Calculated properties

Compound	Symmetry	System	Functional	Remark	Result	measured
Si2CSn	Fmm2	-	PBE	-	lowest q = 0 optical phonon frequency ν_opt (minus sign if imaginary) 138.0 cm⁻¹	-
Ca2Co3NiB4	C222	-	r2SCAN	-	net magnetization 0.00 Bohr magnetons per atom	-
barium aluminum tantalate	Fm-3m, #225	-	PBE	-	calculated band gap 3.71 eV	-
RbZr2N3	I4/mmm	-	PBE	-	volumetric mass density 5.28 g/cm3; decomposition energy (negative if stable) -44 meV per atom; E_coh per atom 6.08 eV atom⁻¹	-
nitrogen(IV) oxide	Cmc21, #36	-	r2SCAN+D4	-	volumetric mass density 1.92 g/cm3; decomposition energy (negative if stable) 85 meV per atom	NO2 (solid, Im-3): density = 1.979 g/cm³ (78 K)
tantalum(IV) bromide	C2/m, #12	-	r2SCAN+rVV10	-	E_form -1.04 eV atom⁻¹	TaBr4 (phase not stated): formation enthalpy = -520 kJ/mol
SnS doped to 10^19.25 cm⁻³ with potassium and grown at 250 °C with the anion chemical potential a fraction 1 of the way from the anion-poor to the anion-rich limit	-	-	r2SCAN	-	log₁₀ of the free-hole density nh in cm⁻³ 19.39; solute supersaturation Δμ 0.165 eV	-
K2IrClF5	Cmcm, #63	-	r2SCAN	-	calculated band gap 0.38 eV	-
Sr2ThTiO6	P21/c	-	r2SCAN	-	mean atomic volume 14.4 Å³/atom	-
SnGe3O8	Immm	neutral Ge vacancy (site 2 of 2), 36-atom cell	LDA	doubtful: the moment doesn't fit the electron count, so bands are partly filled on this k-mesh	total spin moment per cell 3.894 μB; highest spin moment of any atom 0.526 μB	-
USbS	P4/nmm	-	PBEsol	-	mean atomic volume 21.9 Å³/atom	-
NaNb2O4Br3	Cmm2	-	HSE06	-	calculated band gap 1.43 eV	-
zinc-blende indium monophosphide	F-43m, #216	uniaxial strain ∥ [110]: -2.25%	PET-OMat-S (machine-learned potential)	-	lowest q = 0 optical phonon frequency ν_opt (minus sign if imaginary) 285.6 cm⁻¹	-
Mg3SiO5	R-3	-	r2SCAN	-	calculated band gap 5.65 eV	-
Cr3RhN	Pm-3m, #221	-	r2SCAN	-	modulus of rigidity 100 GPa; Young's modulus E 249 GPa	-
ScNi3B2	P6222, #180	-	r2SCAN	-	E_form -0.54 eV atom⁻¹	-
Y2Sc2InN5	R3m, #160	uniaxial strain ∥ [0001]: -1.5%	RPBE	-	direction-averaged hole mass mh (harmonic mean) 0.599 m₀	-
Bi2OS2	P4/nmm, #129	-	optB86b-vdW	-	exfoliation energy per unit area 39.7 meV Å⁻²	-
γ-MoC	P-6m2	at 5 GPa	PBE	-	N(E) within ~0.2 eV of EF 0.211 states/eV per atom; average vF 5.636 10⁵ m/s	-
CuSn3As4	P-43m	-	r2SCAN+rVV10	-	net magnetization 0.00 Bohr magnetons per atom	-
PdNi3	C2/m, #12	+2.4% [001] uniaxial strain, lateral dimensions fixed	MACE-MPA-0 (machine-learned potential)	-	ΔE vs. the undeformed cell 5.301 meV per atom; uniaxial normal stress (compression negative) 5.731 GPa	-
Ca3NSb	Pm-3m, #221	biaxially strained by -1% in the (111) plane	PBE	-	direction-averaged hole mass mh (harmonic mean) 0.145 m₀	-
wurtzite zinc monosulfide	-	uniaxial strain ∥ [0001]: +2.4%	PBEsol	-	lattice constant a 3.757 Å; c-axis lattice parameter 6.351 Å; volumetric mass density 4.168 g/cm3; nearest-neighbor distance averaged over all atoms 2.323 Å; smallest first-neighbour distance of zinc 2.323 Å; maximum first-shell bond length around zinc 2.344 Å	unstrained ZnS (wurtzite 2H, P63mc): density = 4.084 g/cm³ (X-ray density); unstrained ZnS (wurtzite, P63mc): a = 3.823, c = 6.256 Å
LiMnRuBr6	P312, #149	-	r2SCAN+U	-	mean atomic volume 27.2 Å³/atom	-
InNbS2	P-6m2, #187	-	r2SCAN+rVV10	-	mean atomic volume 19.7 Å³/atom	-
VRhAs	Pnma, #62	-	r2SCAN linear response, mean field	-	mean-field Néel temperature T_N from linear-response theory 892 K	-
CdMo6Se8	R-3	-	r2SCAN	-	volumetric mass density 6.95 g/cm3; decomposition energy (negative if stable) 31 meV per atom; E_coh per atom 4.26 eV atom⁻¹; N(EF) 0.65 per eV per atom	-
YSBr	Pmmn, #59	-	rev-vdW-DF2	-	E_form -2.10 eV atom⁻¹	-
erbium trichloride	R32, #155	-	vdW-DF3-opt2	4f moments left out	net magnetization 0.00 Bohr magnetons per atom	-
Na2IrP	P4/nmm	-	r2SCAN	-	net magnetization 0.00 Bohr magnetons per atom	-
TaWN2	P3m1	-1% uniaxial strain along [0001]	r2SCAN	-	average transverse strain 0.511 %	-
GdAuCd	P-62m, #189	-	r2SCAN	-	calculated band gap 0.00 eV	-